Calculated properties

Task: estimate the r²SCAN result for Hf2PbBaO6 [No. 25].
Answer: volume of the conventional unit cell (Z = 1) 143.1 Å³ and volume per atom 14.31 Å³